Calculated properties

## HInSSi (space group P2_1/m)
r2SCAN+rVV10 results
mean in-plane effective mass of holes m_h*: 1.22 m_e